Computed values

## MgMnCu4Cd2 [P4/mmm]
SCAN results
total spin moment per formula unit: 0.00 μB

## F₇HfPu [P2₁, No. 4]
r2SCAN results
magnetic moment per formula unit: 5.00 μB

## B₂FeMnW [Imm2, No. 44]
r2SCAN results
total magnetic moment per formula unit: 0.00 μB

## BiNbO₆Sc [P4₂nm, No. 102]
r2SCAN results
net moment: 0.00 μB/formula unit

## BeGa₂Se₄ [I4̄2m, No. 121]
r2SCAN results
total spin moment: 0.00 μB per formula unit

## AlRh₈ [I4/mmm, No. 139]
r2SCAN results
magnetic moment per formula unit: 1.90 μB

## MoO₄Ta [P2/c, No. 13]
r2SCAN results
net magnetic moment: 1.00 μB per formula unit

## N₆NiSc₅ [P3̄m1, No. 164]
r2SCAN results
remark: another spin order may be lower
net magnetic moment: 1.00 μB/formula unit

## cadmium thiogallate [P4̄2m, No. 111]
HSE06+D3 results
net magnetisation: 0.00 μB per formula unit

## La₂NiRhSi₄ [Amm2, No. 38]
r2SCAN results
total magnetic moment: 0.92 μB/formula unit

## AgBr₄Fe [P4̄2c, No. 112]
r2SCAN+U+rVV10 results
magnetic moment: 0.00 μB/formula unit

## BaO₄RuSr [I4mm, No. 107]
PBE results
net moment: 0.64 μB/formula unit

## Gd₂MoNO₄ [C2/m, No. 12]
PBE results
net magnetisation per formula unit: 0.00 Bohr magnetons

## AlRhSr [Imma, No. 74]
r2SCAN results
magnetic moment per formula unit: 0.00 μB

## Au₃C₄Ta₈ [P3̄m1, No. 164]
r2SCAN results
total magnetic moment per formula unit: 0.00 μB

## CdCu₂MgO₄ [Pm, No. 6]
LDA results
remark: another spin order may be lower
total magnetic moment: 0.91 μB/formula unit

## L12 Ni₃Pd
r2SCAN+SOC results
magnetic moment: 2.70 μB per formula unit

## nickeline (NiAs) [P63/mmc]
r2SCAN results
net moment per formula unit: 0.00 μB

## Ni6O7 [P-1]
r2SCAN+U results
net magnetisation: 0.00 μB per formula unit

## CaZn₁₂ [I4/mmm, No. 139]
r2SCAN results
magnetic moment: 0.00 μB per formula unit

## wakefieldite (yttrium orthovanadate)
r2SCAN results
net magnetisation per formula unit: 0.00 Bohr magnetons

## O₈SrTc₂ [P3̄m1, No. 164]
PBE results
total magnetic moment per formula unit: 0.00 μB

## Cr₅O₂₄P₆Zn₂ [P1̄, No. 2]
r2SCAN+U results
total spin moment: 0.00 μB per formula unit

## Cs₂GaLaO₄ [I4̄, No. 82]
r2SCAN results
total spin moment per formula unit: 0.00 μB

## beta-cristobalite-type germanium oxide [I4̄2d, No. 122]
HSE06 results
net magnetisation per formula unit: 0.00 Bohr magnetons

## CoMoRh₂ [I4/mmm, No. 139]
HSE06 results
remark: another spin order may be lower
net magnetic moment: 2.45 μB per formula unit

## MoNiP [Pnma, No. 62]
r2SCAN results
total spin moment: 0.00 μB/formula unit

## Au₂MgZn [Fm3̄m, No. 225]
PBE results
total magnetic moment per formula unit: 0.00 μB

## Bi₃PbTl₄ [P4/mmm, No. 123]
r2SCAN results
magnetic moment per formula unit: 0.00 μB

## Cd₃Cs₂KP₃ [P6₃/mcm, No. 193]
r2SCAN results
magnetic moment: 0.00 μB/formula unit

## Co3PtNi2 [P2/m]
TM results
remark: another spin order may be lower
net moment: 7.07 μB/formula unit

## CuHSiYb [P4/nmm, No. 129]
PBE results
net moment: 0.00 μB/formula unit